compound  space group  case  method  magnetic moment [μB per atom]
Y2AgTl intermetallic  Fm-3m  -  DFT-r2SCAN  0.00
FeIr3Ga2  P4/mmm  +2% biaxial strain in the (110) plane  DFT-r2SCAN  0.73
RbAuPo  Pmma  -  r2SCAN+rVV10  0.00
strontium zirconium oxide SrZrO3  C2/c  -  DFT-r2SCAN  0.00
zirconium arsenide ZrAs  I41md  -  DFT-r2SCAN  0.00
ordered Hg0.8Cd0.2Te0.2Se0.8  I-4m2  -  DFT-HSE06  0.00
manganese gallium selenide MnGa2Se4  I-42m  -  DFT-r2SCAN  0.00
K2NaGaH2F4  I4/mmm  -  r2SCAN+rVV10  0.00
lithium copper iridium oxide Li2Cu2IrO6  C2/m  -  r2SCAN+U  0.00
ordered Hf0.5Ti0.5C  R-3m  -  DFT-r2SCAN  0.00
iron nitride Fe3N2  I4/mmm  ferromagnetic (100) sheets with alternating magnetization  PBEsol+SOC  0.00
Zr2MnRh intermetallic  P4/mmm  -  DFT-r2SCAN  0.52